Computed values

With DFT-r2SCAN, we obtain for α-lanthanum dicarbide ((001)-plane biaxial strain: +2%, cell clamped out of plane) a basal-plane resistivity scaling figure of merit (ρ0λ) of 15.58 10⁻¹⁶ Ω m² and a ρ0λ along c of 9.469 10⁻¹⁶ Ω m². With DFT-r2SCAN, we obtain for hexagonal ZrP₂ (zirconium diphosphide) in P6/mmm, no. 191 a basal-plane resistivity scaling figure of merit (ρ0λ) of 6.067 10⁻¹⁶ Ω m² and a ρ0λ along c of 10.84 10⁻¹⁶ Ω m². With DFT-r2SCAN, we obtain for fcc iridium (biaxially strained by +1.5% in the (001) plane) a basal-plane resistivity scaling figure of merit (ρ0λ) of 3.715 10⁻¹⁶ Ω m², a ρ0λ along c of 3.947 10⁻¹⁶ Ω m², an E_strained − E_unstrained of 13.20 meV atom⁻¹ and a mean biaxial stress (tension positive) of 9.728 GPa. With WC, we obtain for Sr2N in R-3m (on the lattice of Ca2N) a basal-plane resistivity scaling figure of merit (ρ0λ) of 22.61 10⁻¹⁶ Ω m² and a ρ0λ along c of 96.20 10⁻¹⁶ Ω m². With DFT-PBEsol, we obtain for γ-titanium aluminide in P4/mmm, no. 123 a basal-plane resistivity scaling figure of merit (ρ0λ) of 8.037 10⁻¹⁶ Ω m² and a ρ0λ along c of 10.11 10⁻¹⁶ Ω m². Calculations on L11 PtAg in R3̄m, no. 166 with DFT-PBEsol yield a basal-plane resistivity scaling figure of merit (ρ0λ) of 7.402 10⁻¹⁶ Ω m² and a ρ0λ along c of 13.72 10⁻¹⁶ Ω m². Calculations on Li in Im-3m (-3% biaxial strain in the (001) plane) with DFT-r2SCAN yield a basal-plane resistivity scaling figure of merit (ρ0λ) of 9.623 10⁻¹⁶ Ω m², a ρ0λ along c of 9.611 10⁻¹⁶ Ω m², an E_strained − E_unstrained of 0.480 meV atom⁻¹ and a mean biaxial stress (tension positive) of -0.096 GPa. Calculations on tetragonal TaRuRhTi in P4mm, no. 99 with DFT-r2SCAN yield a basal-plane resistivity scaling figure of merit (ρ0λ) of 9.314 10⁻¹⁶ Ω m² and a ρ0λ along c of 7.327 10⁻¹⁶ Ω m². With DFT-PBEsol, we obtain for TiAgCuRu in P4mm (on the lattice of TiAgCuAl) a basal-plane resistivity scaling figure of merit (ρ0λ) of 7.508 10⁻¹⁶ Ω m² and a ρ0λ along c of 17.70 10⁻¹⁶ Ω m². Calculations on L12 scandium trialuminide in Pm3̄m, no. 221 (biaxially strained by +0.8% in the (111) plane) with DFT-r2SCAN yield a basal-plane resistivity scaling figure of merit (ρ0λ) of 13.37 10⁻¹⁶ Ω m², a ρ0λ along c of 13.29 10⁻¹⁶ Ω m², an E_strained − E_unstrained of 1.440 meV atom⁻¹ and a mean biaxial stress (tension positive) of 1.702 GPa. With DFT-PBEsol, we obtain for trigonal Nb₂WCN₂ in P3m1, no. 156 a basal-plane resistivity scaling figure of merit (ρ0λ) of 29.59 10⁻¹⁶ Ω m², a ρ0λ along c of 91.59 10⁻¹⁶ Ω m², a Poisson's ratio (Hill) of 0.228, a longitudinal wave velocity of the polycrystalline aggregate of 7.883 km/s, a S-wave velocity of the polycrystalline material of 4.679 km/s and a ΘD (elastic) of 703.1 K. Calculations on Ba in Im-3m (-2.4% uniaxial strain along [111]) with DFT-PBEsol yield a basal-plane resistivity scaling figure of merit (ρ0λ) of 21.83 10⁻¹⁶ Ω m², a ρ0λ along c of 22.13 10⁻¹⁶ Ω m², an E_strained − E_unstrained of 2.703 meV atom⁻¹ and a uniaxial tensile stress (negative in compression) of -0.624 GPa.